LiFe₆Ge₄ (R-3m, rhombohedral) by SevenNet-l3i5 (machine-learned potential) → unit-cell volume (hexagonal axes, 33 atoms) 428.0 Å³
Y₂BiS₂ (I4/mmm, tetragonal) by WC → unit-cell volume (Z = 2) 265.9 Å³, volume per atom 26.59 Å³
SrGaGeH (P3m1, trigonal) by DFT-PBEsol → unit-cell volume 74.25 Å³, number of formula units Z 1
Zn₆SSe₄Te (P3m1, trigonal) by Stillinger-Weber (force field) → unit-cell volume (12 atoms) 281.0 Å³
Zr₄HfCrN₆ (C2/m, monoclinic) by PET-OMat-S (machine-learned potential) → unit-cell volume 310.9 Å³, number of formula units Z 2, volume per atom 12.95 Å³
VMn₄Ni₁₅ (P4/mmm, tetragonal) by DFT-r2SCAN → unit-cell volume (20 atoms) 222.2 Å³
MnNiF₄ (P4/nbm, tetragonal) by vdW-DF2 → unit-cell volume (Z = 2) 143.2 Å³, volume per atom 11.93 Å³
TaNbC₂ (R-3m, rhombohedral) by PET-OMat-S (machine-learned potential) → unit-cell volume (hexagonal axes, 12 atoms) 136.0 Å³
BaSr2Ag3O6 (C2/m) by SOGGA → unit-cell volume 359.9 Å³, number of formula units Z 2
Sr₂AgSn₃ (Cm, monoclinic) by rev-vdW-DF2 → unit-cell volume 359.3 Å³, number of atoms in the cell 12, volume per atom 29.95 Å³
AlSb (P4₂/mnm, tetragonal) by DFT-HSE06 → unit-cell volume 247.3 Å³, number of formula units Z 4, volume per atom 30.92 Å³
ZnSn2O5 (Cmcm) by DFT-HSE06 → unit-cell volume (32 atoms) 417.0 Å³
CsPb₂F₅ (I4/mmm, tetragonal) by r2SCAN+rVV10 → unit-cell volume 297.4 Å³, number of formula units Z 2, volume per atom 18.59 Å³
TlMgGaCl₆ (P312, trigonal) by PET-OMat-S (machine-learned potential) → unit-cell volume (9 atoms) 258.8 Å³
YAl2 (P6/mmm) by DFT-HSE06 → unit-cell volume (Z = 1) 62.79 Å³
Cs3Cr2Cl7F2 (Cm) by r2SCAN+U → unit-cell volume 778.7 Å³, number of atoms in the cell 28, volume per atom 27.81 Å³
BaZn₃O₄ (I-42m, tetragonal) by r2SCAN+rVV10 → unit-cell volume 217.1 Å³, number of formula units Z 2
chalcopyrite CdSnSb₂ by DFT-PBEsol → unit-cell volume (16 atoms) 547.8 Å³
TiPt₈ (I4/mmm, tetragonal) by DFT-PBEsol → unit-cell volume 268.1 Å³, number of formula units Z 2, volume per atom 14.89 Å³
NiSi (Immm, orthorhombic) by rev-vdW-DF2 → unit-cell volume (Z = 4) 100.3 Å³, volume per atom 12.54 Å³
Ge2SnSi3C6 (P1) by SOGGA → unit-cell volume 143.7 Å³, number of atoms in the cell 12
NbO₂ (Fmm2, orthorhombic) by r2SCAN+D3(BJ) → unit-cell volume (Z = 4) 149.6 Å³
TaMo (Cmmm, orthorhombic) by DFT-PBE → unit-cell volume (Z = 2) 67.64 Å³
V3NbHf2N6 (P3m1) by DFT-r2SCAN → unit-cell volume 120.7 Å³, number of formula units Z 1